## orthorhombic TlKBr$_4$ (Pnna)
HSE06 results
volume of the unit cell (24 atoms): 939.4 Å³
volume per atom: 39.14 Å³

## Sr2ZnAsP (Pmmn)
r²SCAN+rVV10 results
unit cell volume (10 atoms): 258.3 Å³

## Pb2HfO6 (P42/mnm)
HSE06+D3 results
cell volume: 236.9 Å³
number of atoms in the cell: 18

## cubic OsSe$_2$ (Pa-3)
r²SCAN-L results
volume of the unit cell (Z = 4): 217.7 Å³

## monoclinic ZrHf$_2$Te$_5$Se (Cm)
r²SCAN+D3(BJ)-ATM results
cell volume V (Z = 2): 547.0 Å³

## ZnBeTe2 (P-4m2)
r²SCAN+rVV10 results
unit cell volume: 100.7 Å³
number of atoms in the cell: 4
volume per atom: 25.18 Å³

## BaLa2In2Se7 (Pbam)
rev-vdW-DF2 results
unit cell volume (24 atoms): 660.5 Å³

## tetragonal ZnAu$_2$GeTe$_4$ (I-4)
PET-OMAD-S (machine-learned potential) results
unit cell volume (16 atoms): 471.6 Å³

## hexagonal Al$_3$LaC$_3$ (P6$_3$/mmc)
r2SCAN results
volume of the conventional unit cell (14 atoms): 188.2 Å³
volume per atom: 13.44 Å³

## cubic PtTiSi (F-43m)
PBEsol results
unit cell volume: 199.2 Å³
number of atoms in the cell: 12

## orthorhombic Si$_2$Te (Cmcm)
r²SCAN+D4 results
unit-cell volume (Z = 4): 312.5 Å³
volume per atom: 26.04 Å³

## monoclinic Ga$_2$Ni$_3$Ge (C2/m)
r2SCAN results
cell volume (Z = 4): 312.2 Å³
volume per atom: 13.01 Å³